Computed values

Crystal  Symmetry  System  Method  Remark  Result
KSbTeO6  Imma  -  HSE06  -  calculated Eg^dir 3.23 eV
orthorhombic F1 O5 Se1 Sr1 V1  Pbca  N_O, Wyck. 8c, x/a = 0.23, y/b = 0.04, z/c = 0.06  DD-RSH-CAM  further charges may be stable  (+3/+2) thermodynamic transition level above the valence band edge 1.76 eV; (+3/+2) thermodynamic transition level below the conduction band edge 4.58 eV; (+2/+1) thermodynamic transition level above the valence band edge 2.02 eV; (+2/+1) thermodynamic transition level below the conduction band edge 4.32 eV; (+1/0) thermodynamic transition level above the valence band edge 2.98 eV; (+1/0) thermodynamic transition level below the conduction band edge 3.36 eV
orthorhombic C4 Lu4 Ni13  Cmmm  -  r2SCAN  -  Lu 5d PDOS at EF (states/eV/Lu atom) 0.24; Lu 4f PDOS at EF (states/eV/Lu atom) 0.002; Ni 3d PDOS at EF (states/eV/Ni atom) 0.51; C 2p PDOS at EF (states/eV/C atom) 0.22
orthorhombic lithium orthogermanate  Cmcm  300 K  r2SCAN  -  median free path ℓ of the phonons that carry heat 33 nm; median vg (heat carriers) 3.9 km s⁻¹; τ_median of heat-conducting phonons 8.0 ps